First-principles data

Rb5GeP3 (space group Pnma) by r2SCAN+rVV10 => distance to the next valence band 0.00 eV
C14H22O4 (space group #4) by r2SCAN+rVV10 => distance to the next valence band 0.00 eV
Cd2ClF3 (space group Cmcm) by r2SCAN meta-GGA => distance to the next valence band 0.00 eV
AgCl3KRb (space group #11) by r2SCAN+rVV10 => distance to the next valence band 0.03 eV
Sn2SiS4 (space group P21/m) by r2SCAN+rVV10 => distance to the next valence band 0.32 eV
C32H30N10O4S2 (space group P-1) by r2SCAN+rVV10 => distance to the next valence band 0.00 eV
O7P2Se (space group #205) by r2SCAN meta-GGA => distance to the next valence band 0.00 eV
BaGaSiH (space group P3m1) by r2SCAN meta-GGA => distance to the next valence band 0.02 eV
Li3O19Ta7 (space group #176) by r2SCAN meta-GGA => distance to the next valence band 0.00 eV
B2O6SrZr (space group #148) by r2SCAN meta-GGA => distance to the next valence band 0.24 eV
Br4KNaSr (space group #74) by r2SCAN+rVV10 => distance to the next valence band 0.05 eV
C11H8Cl2N2O2 (space group P-1) by r2SCAN+rVV10 => distance to the next valence band 0.09 eV